formula, space group, theory, result, experiment
MgTaNbO6, P21212, r2SCAN shifted to the HSE06 gap, long-wavelength limit of the optical refractive index n_∞ 2.09; ε_inf 4.37; index of refraction n for 589 nm light 2.14; birefringence in the long-wavelength limit 0.083; birefringence at 589 nm 0.090; Abbe's number 33, -
Cs4PbU3S12, "Im-3m, No. 229", r2SCAN+rVV10 shifted to the HSE06 gap, long-wavelength limit of the optical refractive index n_∞ 3.09; ε_inf 9.56; index of refraction n for 589 nm light 2.89; photon energy at which the direct absorption coefficient reaches 1 μm⁻¹ 1.28 eV; calculated energy difference ΔE (absorption onset minus band gap) 0.00 eV; photon energy at which the direct absorption coefficient reaches 10 μm⁻¹ 1.35 eV, -
Sr4SBr6, P42/nmc, r2SCAN+rVV10 shifted to the HSE06 gap, long-wavelength limit of the optical refractive index n_∞ 1.81; ε_inf 3.27; index of refraction n for 589 nm light 1.84; birefringence in the long-wavelength limit 0.007; birefringence at 589 nm 0.008; Abbe's number 31, -
Tl2YNpO8, Cmmm, r2SCAN shifted to the HSE06 gap, long-wavelength limit of the optical refractive index n_∞ 2.23; ε_inf 4.97; index of refraction n for 589 nm light 2.36; birefringence in the long-wavelength limit 0.235; birefringence at 589 nm 0.277; photon energy at which the direct absorption coefficient reaches 1 μm⁻¹ 2.82 eV, -
Ba2ScAlSe5, "Cmc2_1, No. 36", r2SCAN+rVV10 shifted to the HSE06 gap, long-wavelength limit of the optical refractive index n_∞ 2.40; ε_inf 5.78; index of refraction n for 589 nm light 2.56; birefringence in the long-wavelength limit 0.055; birefringence at 589 nm 0.077; photon energy at which the direct absorption coefficient reaches 1 μm⁻¹ 2.93 eV, -
Na2Cr2O7·2H2O, "P2_1, No. 4", r2SCAN shifted to the HSE06 gap, long-wavelength limit of the optical refractive index n_∞ 1.83; ε_inf 3.36; index of refraction n for 589 nm light 1.89; birefringence in the long-wavelength limit 0.078; birefringence at 589 nm 0.084; Abbe's number 19, refractive index 1.6994 (single listed value)
C8H9N3O, "P-1, No. 2", r2SCAN+rVV10 shifted to the HSE06 gap, long-wavelength limit of the optical refractive index n_∞ 1.83; ε_inf 3.36; index of refraction n for 589 nm light 1.94; birefringence in the long-wavelength limit 0.599; birefringence at 589 nm 0.808; photon energy at which the direct absorption coefficient reaches 1 μm⁻¹ 3.05 eV, -
C4H14Br4N2Pb, "P-1, No. 2", r2SCAN shifted to the HSE06 gap+SOC, long-wavelength limit of the optical refractive index n_∞ 1.89; ε_inf 3.56; index of refraction n for 589 nm light 2.00; birefringence in the long-wavelength limit 0.040; birefringence at 589 nm 0.087; photon energy at which the direct absorption coefficient reaches 1 μm⁻¹ 2.44 eV, -
CsIn(HPO4)2, P21/c, r2SCAN shifted to the HSE06 gap, long-wavelength limit of the optical refractive index n_∞ 1.62; ε_inf 2.61; index of refraction n for 589 nm light 1.63; birefringence in the long-wavelength limit 0.020; birefringence at 589 nm 0.020; Abbe's number 74, -
SrCu4TiO(PO4)4, "P42_12, No. 90", r2SCAN shifted to the HSE06 gap, long-wavelength limit of the optical refractive index n_∞ 1.77; ε_inf 3.14; index of refraction n for 589 nm light 1.80; birefringence in the long-wavelength limit 0.010; birefringence at 589 nm 0.005; Abbe's number 35, -
C6H9IS3, "P-1, No. 2", r2SCAN+rVV10 shifted to the HSE06 gap, long-wavelength limit of the optical refractive index n_∞ 1.88; ε_inf 3.54; index of refraction n for 589 nm light 1.95; birefringence in the long-wavelength limit 0.301; birefringence at 589 nm 0.342; Abbe's number 18, -
(NH4)2Mn3(P2O7)2·2H2O, "P2_1/c, No. 14", r2SCAN+U+rVV10 shifted to the HSE06 gap, long-wavelength limit of the optical refractive index n_∞ 1.60; ε_inf 2.55; index of refraction n for 589 nm light 1.61; birefringence in the long-wavelength limit 0.010; birefringence at 589 nm 0.010; Abbe's number 72, -
NaDySeS, "R3m, No. 160", r2SCAN shifted to the HSE06 gap, long-wavelength limit of the optical refractive index n_∞ 2.28; ε_inf 5.22; index of refraction n for 589 nm light 2.41; birefringence in the long-wavelength limit 0.125; birefringence at 589 nm 0.164; Abbe's number 13, -
Ba3CrO5, "I4/mcm, No. 140", r2SCAN+U shifted to the HSE06 gap, long-wavelength limit of the optical refractive index n_∞ 1.96; ε_inf 3.84; index of refraction n for 589 nm light 2.01; birefringence in the long-wavelength limit 0.030; birefringence at 589 nm 0.043; Abbe's number 26, -
CaFe2CmO6, "P-1, No. 2", r2SCAN+U shifted to the HSE06 gap, long-wavelength limit of the optical refractive index n_∞ 3.27; ε_inf 10.7; index of refraction n for 589 nm light 1.70; birefringence in the long-wavelength limit 1.095; birefringence at 589 nm 1.049; photon energy at which the direct absorption coefficient reaches 1 μm⁻¹ 1.02 eV, -
Ba4Cu3TiO9, "Pm-3n, No. 223", r2SCAN shifted to the HSE06 gap, long-wavelength limit of the optical refractive index n_∞ 2.29; ε_inf 5.23; index of refraction n for 589 nm light 2.46; Abbe's number 7.4; photon energy at which the direct absorption coefficient reaches 1 μm⁻¹ 2.94 eV; calculated energy difference ΔE (absorption onset minus band gap) 0.27 eV, -
RbAgZrCl6, "P-31c, No. 163", r2SCAN+rVV10 shifted to the HSE06 gap, long-wavelength limit of the optical refractive index n_∞ 1.75; ε_inf 3.05; index of refraction n for 589 nm light 1.79; birefringence in the long-wavelength limit 0.033; birefringence at 589 nm 0.042; Abbe's number 25, -
CsKSrI4, "I4mm, No. 107", r2SCAN+rVV10 shifted to the HSE06 gap, long-wavelength limit of the optical refractive index n_∞ 1.74; ε_inf 3.03; index of refraction n for 589 nm light 1.78; birefringence in the long-wavelength limit 0.012; birefringence at 589 nm 0.013; Abbe's number 24, -
Tl2MoCl2F4, "C2/m, No. 12", r2SCAN+U shifted to the HSE06 gap, long-wavelength limit of the optical refractive index n_∞ 1.91; ε_inf 3.64; index of refraction n for 589 nm light 1.96; birefringence in the long-wavelength limit 0.079; birefringence at 589 nm 0.089; photon energy at which the direct absorption coefficient reaches 1 μm⁻¹ 4.11 eV, -
Bi2Hg3S2Cl8, C2/m, r2SCAN+rVV10 shifted to the HSE06 gap, long-wavelength limit of the optical refractive index n_∞ 2.21; ε_inf 4.88; index of refraction n for 589 nm light 2.30; birefringence in the long-wavelength limit 0.087; birefringence at 589 nm 0.098; Abbe's number 18, -
RbNaTl2I4, "P2/m, No. 10", r2SCAN shifted to the HSE06 gap+SOC, long-wavelength limit of the optical refractive index n_∞ 2.08; ε_inf 4.32; index of refraction n for 589 nm light 2.20; birefringence in the long-wavelength limit 0.013; birefringence at 589 nm 0.014; Abbe's number 12, -
RbIO3, "R3m, No. 160", r2SCAN shifted to the HSE06 gap, long-wavelength limit of the optical refractive index n_∞ 1.87; ε_inf 3.50; index of refraction n for 589 nm light 1.92; birefringence in the long-wavelength limit 0.179; birefringence at 589 nm 0.206; Abbe's number 22, -
RaPa2N4, Fd-3m, r2SCAN shifted to the HSE06 gap, long-wavelength limit of the optical refractive index n_∞ 2.55; ε_inf 6.51; index of refraction n for 589 nm light 2.70; Abbe's number 13; photon energy at which the direct absorption coefficient reaches 1 μm⁻¹ 3.65 eV; calculated energy difference ΔE (absorption onset minus band gap) 0.25 eV, -
Cs3Ta2S11, "P2_1/c, No. 14", r2SCAN+rVV10 shifted to the HSE06 gap, long-wavelength limit of the optical refractive index n_∞ 2.23; ε_inf 4.97; index of refraction n for 589 nm light 2.37; birefringence in the long-wavelength limit 0.134; birefringence at 589 nm 0.163; photon energy at which the direct absorption coefficient reaches 1 μm⁻¹ 2.69 eV, -
Ca3AsCl3, Pm-3m, r2SCAN+rVV10 shifted to the HSE06 gap, long-wavelength limit of the optical refractive index n_∞ 2.04; ε_inf 4.15; index of refraction n for 589 nm light 2.17; photon energy at which the direct absorption coefficient reaches 1 μm⁻¹ 2.73 eV; calculated energy difference ΔE (absorption onset minus band gap) 0.00 eV; photon energy at which the direct absorption coefficient reaches 10 μm⁻¹ 3.10 eV, -
CoF3, "C2/m, No. 12", r2SCAN+U+rVV10 shifted to the HSE06 gap, long-wavelength limit of the optical refractive index n_∞ 1.63; ε_inf 2.65; index of refraction n for 589 nm light 1.66; birefringence in the long-wavelength limit 0.202; birefringence at 589 nm 0.229; Abbe's number 23, "CoF3 (R-3c): refractive index 1.726 (at 589 nm, along c)"
TiSnCl6, C2/m, r2SCAN+rVV10 shifted to the HSE06 gap, long-wavelength limit of the optical refractive index n_∞ 2.41; ε_inf 5.83; birefringence in the long-wavelength limit 0.708; birefringence at 589 nm 1.115; photon energy at which the direct absorption coefficient reaches 1 μm⁻¹ 1.74 eV, -
Al2BiSb, "I-42d, No. 122", r2SCAN shifted to the HSE06 gap+SOC, long-wavelength limit of the optical refractive index n_∞ 3.48; ε_inf 12.1; index of refraction n for 589 nm light 4.40; birefringence in the long-wavelength limit 0.006; birefringence at 589 nm 0.049; photon energy at which the direct absorption coefficient reaches 1 μm⁻¹ 1.05 eV, -
Gd5AgS8, "I-4, No. 82", r2SCAN shifted to the HSE06 gap, long-wavelength limit of the optical refractive index n_∞ 2.71; ε_inf 7.37; index of refraction n for 589 nm light 2.92; birefringence in the long-wavelength limit 0.009; birefringence at 589 nm 0.027; photon energy at which the direct absorption coefficient reaches 1 μm⁻¹ 2.81 eV, -
Er6NiI10, "P-1, No. 2", r2SCAN+rVV10 shifted to the HSE06 gap, long-wavelength limit of the optical refractive index n_∞ 2.68; ε_inf 7.20; index of refraction n for 589 nm light 1.97; birefringence in the long-wavelength limit 0.120; birefringence at 589 nm 0.248; photon energy at which the direct absorption coefficient reaches 1 μm⁻¹ 1.16 eV, -
Bi3S4Cl, "C2/m, No. 12", r2SCAN shifted to the HSE06 gap+SOC, long-wavelength limit of the optical refractive index n_∞ 3.77; ε_inf 14.2; index of refraction n for 589 nm light 4.48; birefringence in the long-wavelength limit 0.287; birefringence at 589 nm 0.537; photon energy at which the direct absorption coefficient reaches 1 μm⁻¹ 0.81 eV, -
KPSe2S, Immm, r2SCAN+rVV10 shifted to the HSE06 gap, long-wavelength limit of the optical refractive index n_∞ 2.27; ε_inf 5.13; index of refraction n for 589 nm light 2.47; birefringence in the long-wavelength limit 0.378; birefringence at 589 nm 0.549; photon energy at which the direct absorption coefficient reaches 1 μm⁻¹ 2.21 eV, -